PET-OMAD-S (machine-learned potential) gives Ca2MgPd2 (space group Immm) (+0.8% biaxial strain in the (001) plane) a wavenumber of the lowest-lying optical phonon at the Brillouin zone centre (negative if imaginary) of 91.55 cm⁻¹. DFT-PBEsol gives Hg₃Cd₃Se₅Te (space group #156) (-0.5% isotropic strain within the (101̄0) plane) a wavenumber of the lowest-lying optical phonon at the Brillouin zone centre (negative if imaginary) of 15.30 cm⁻¹. DFT-PBEsol predicts that Ca₂GeTe₂F₂ (space group #115) has a wavenumber of the lowest-lying optical phonon at the Brillouin zone centre (negative if imaginary) of 32.64 cm⁻¹, an ε∞ (isotropic average) of 7.739 and a directionally averaged long-wavelength refractive index of 2.782. PET-OMAD-S (machine-learned potential) gives ordered OsSi₀.₇₅Ge₀.₂₅ (space group #146) a wavenumber of the lowest-lying optical phonon at the Brillouin zone centre (negative if imaginary) of 106.2 cm⁻¹. DFT-HSE06 predicts that ZnCd₂CaSe₄ (space group #160) has a wavenumber of the lowest-lying optical phonon at the Brillouin zone centre (negative if imaginary) of 21.58 cm⁻¹. DFT-r2SCAN gives GeS2 (space group I41/amd) a wavenumber of the lowest-lying optical phonon at the Brillouin zone centre (negative if imaginary) of -220.5 cm⁻¹. MACE-MPA-0 (machine-learned potential) predicts that ordered V₂CS₀.₅Se₀.₅ (space group #187) has a wavenumber of the lowest-lying optical phonon at the Brillouin zone centre (negative if imaginary) of 95.15 cm⁻¹. DFT-HSE06 gives Sn₂HfO₆ (space group #162) (+2.4% [0001] uniaxial strain, lateral dimensions fixed) a wavenumber of the lowest-lying optical phonon at the Brillouin zone centre (negative if imaginary) of 111.0 cm⁻¹. rVV10 predicts that Si3Te4 (space group R-3m) has a wavenumber of the lowest-lying optical phonon at the Brillouin zone centre (negative if imaginary) of 23.72 cm⁻¹. DFT-PBEsol gives AlGaSc₄N₆ (space group #38) a wavenumber of the lowest-lying optical phonon at the Brillouin zone centre (negative if imaginary) of 96.65 cm⁻¹. WC gives AgInSn2 (space group P4/mmm) a wavenumber of the lowest-lying optical phonon at the Brillouin zone centre (negative if imaginary) of 29.16 cm⁻¹. DFT-PBEsol gives AuYBa₂O₆ (space group #225) a wavenumber of the lowest-lying optical phonon at the Brillouin zone centre (negative if imaginary) of 27.29 cm⁻¹, an ε∞ (isotropic average) of 5.685, a directionally averaged long-wavelength refractive index of 2.384 and a birefringence n∥ − n⊥ relative to the optic axis of 0.000.